DFT results

formula, symmetry, method, b-axis hole effective mass [m₀], mh* (5° from a) [m₀], hole mass 5° off the ab-plane normal [m₀]
Ca(OH)I, C2/m, r²SCAN+rVV10, 0.37, 5.5, 9.9